DFT results

HSE06 predicts that monoclinic Sr2Ta2O7 (space group C2/m) has a unit-cell edge length a of 6.792 angstrom, a cell parameter along the b axis of 10.38 angstrom, a cell length c of 5.709 angstrom, a crystal density of 5.474 g/cm^3, an average distance from each atom to its closest neighbor of 1.970 angstrom and a lattice parameter β (conventional cell) of 101.8 deg.